Computed values

[r2SCAN+SOC] InZnAgSe3 in Cm, No. 8 (remark: The undoped crystal's own electrons and holes change the coefficient by 10 μV/K or more up to 10¹⁹ per cm³ at 600 K and up to 10¹⁹ at 900 K, and the second set's often at heavier doping and lower temperature too. Those values, of which some even have their sign reversed, hang on the gap, and on giving electrons and holes the same relaxation time. r2SCAN usually makes a gap too narrow. HSE06 gives these bands a gap of 0.93 eV): intrinsic S(300 K) along the σ_max axis = -235 μV/K, intrinsic S(600 K) along the σ_max axis = -77 μV/K, intrinsic S(900 K) along the σ_max axis = -29 μV/K, thermoelectric power of the undoped crystal along its second-best conducting axis at 300 K = -593 μV/K, thermoelectric power of the undoped crystal along its second-best conducting axis at 600 K = -306 μV/K, thermoelectric power of the undoped crystal along its second-best conducting axis at 900 K = -224 μV/K
[r2SCAN+SOC] BaSrAg2As2 in P-3m1 (remark: The undoped crystal's own electrons and holes change the coefficient by 10 μV/K or more up to 10¹⁸ per cm³ at 600 K and up to 10¹⁹ at 900 K, and the second set's often at heavier doping and lower temperature too. Those values hang on the gap, and on giving electrons and holes the same relaxation time. r2SCAN usually makes a gap too narrow. HSE06 gives these bands a gap of 0.52 eV): undoped thermopower at 300 K with ∇T along a = -186 μV/K, undoped thermopower at 600 K with ∇T along a = 51 μV/K, undoped thermopower at 900 K with ∇T along a = 71 μV/K, thermoelectric power of the undoped crystal parallel to the c axis at 300 K = -130 μV/K, thermoelectric power of the undoped crystal parallel to the c axis at 600 K = 219 μV/K, thermoelectric power of the undoped crystal parallel to the c axis at 900 K = 185 μV/K
[r2SCAN+SOC] Ca3SnF2 in Cmcm (remark: The undoped crystal's own electrons and holes change the coefficient by 10 μV/K or more up to 10¹⁸ per cm³ at 900 K, and the second set's often at heavier doping and lower temperature too. Those values hang on the gap, and on giving electrons and holes the same relaxation time. r2SCAN usually makes a gap too narrow. HSE06 gives these bands a gap of 1.39 eV): undoped thermopower at 900 K with ∇T along a = -138 μV/K, intrinsic S_bb(900 K) = -386 μV/K, thermoelectric power of the undoped crystal parallel to the c axis at 600 K = -941 μV/K, thermoelectric power of the undoped crystal parallel to the c axis at 900 K = -597 μV/K
[r2SCAN+SOC] BiLa3Te3 in R-3, No. 148 (remark: The undoped crystal's own electrons and holes change the coefficient by 10 μV/K or more up to 10¹⁹ per cm³ at 600 K and up to 10²⁰ at 900 K, and the second set's often at heavier doping and lower temperature too. Those values, of which some even have their sign reversed, hang on the gap, and on giving electrons and holes the same relaxation time. r2SCAN usually makes a gap too narrow. HSE06 gives these bands a gap of 0.49 eV): undoped thermopower at 300 K with ∇T along a = 100 μV/K, undoped thermopower at 600 K with ∇T along a = 54 μV/K, undoped thermopower at 900 K with ∇T along a = 18 μV/K, thermoelectric power of the undoped crystal parallel to the c axis at 300 K = -713 μV/K, thermoelectric power of the undoped crystal parallel to the c axis at 600 K = -430 μV/K, thermoelectric power of the undoped crystal parallel to the c axis at 900 K = -330 μV/K
[HSE06+SOC] AlNb4C3 MAX phase: undoped thermopower at 300 K with ∇T along a = -12 μV/K, undoped thermopower at 600 K with ∇T along a = -24 μV/K, undoped thermopower at 900 K with ∇T along a = -34 μV/K
[HSE06+SOC] ZrCu2TeSe2 in C2/m, No. 12: undoped Seebeck coefficient along the third-best conducting direction at 300 K = -556 μV/K, undoped Seebeck coefficient along the third-best conducting direction at 600 K = -395 μV/K, undoped Seebeck coefficient along the third-best conducting direction at 900 K = -305 μV/K
[r2SCAN+SOC] AsTeSe in C2/m, No. 12 (remark: The undoped crystal's own electrons and holes change the coefficient by 10 μV/K or more up to 10¹⁹ per cm³ at 600 K and up to 10¹⁹ at 900 K, and the second set's often at heavier doping and lower temperature too. Those values hang on the gap, and on giving electrons and holes the same relaxation time. r2SCAN usually makes a gap too narrow. HSE06 gives these bands a gap of 0.43 eV): undoped Seebeck coefficient along the third-best conducting direction at 300 K = -109 μV/K, undoped Seebeck coefficient along the third-best conducting direction at 600 K = -118 μV/K, undoped Seebeck coefficient along the third-best conducting direction at 900 K = -163 μV/K
[r2SCAN+SOC] Bi2O2S in I4/mmm (remark: The undoped crystal's own electrons and holes change the coefficient by 10 μV/K or more up to 10¹⁹ per cm³ at 900 K, and the second set's often at heavier doping and lower temperature too. Those values hang on the gap, and on giving electrons and holes the same relaxation time. r2SCAN usually makes a gap too narrow. HSE06 gives these bands a gap of 1.27 eV): undoped thermopower at 600 K with ∇T along a = -306 μV/K, undoped thermopower at 900 K with ∇T along a = -182 μV/K, thermoelectric power of the undoped crystal parallel to the c axis at 600 K = -661 μV/K, thermoelectric power of the undoped crystal parallel to the c axis at 900 K = -422 μV/K
[r2SCAN+SOC] SrAg2GeSe2S2 in C2 (remark: The undoped crystal's own electrons and holes change the coefficient by 10 μV/K or more up to 10¹⁸ per cm³ at 900 K, and the second set's often at heavier doping and lower temperature too. Those values hang on the gap, and on giving electrons and holes the same relaxation time. r2SCAN usually makes a gap too narrow. HSE06 gives these bands a gap of 1.09 eV): intrinsic S(300 K) along the σ_max axis = -286 μV/K, intrinsic S(600 K) along the σ_max axis = -113 μV/K, intrinsic S(900 K) along the σ_max axis = -60 μV/K, thermoelectric power of the undoped crystal along its second-best conducting axis at 300 K = -81 μV/K, thermoelectric power of the undoped crystal along its second-best conducting axis at 600 K = 1 μV/K, thermoelectric power of the undoped crystal along its second-best conducting axis at 900 K = 25 μV/K
[r2SCAN+SOC] GaReSi in P4/nmm, No. 129 (remark: The undoped crystal's own electrons and holes change the coefficient by 10 μV/K or more up to 10¹⁸ per cm³ at 300 K, up to 10¹⁹ at 600 K and up to 10²⁰ at 900 K, and the second set's often at heavier doping and lower temperature too. Those values hang on the gap, and on giving electrons and holes the same relaxation time. HSE06 gives these bands a gap of 0.63 eV): undoped Seebeck coefficient at 300 K = 131 μV/K, undoped Seebeck coefficient at 600 K = 31 μV/K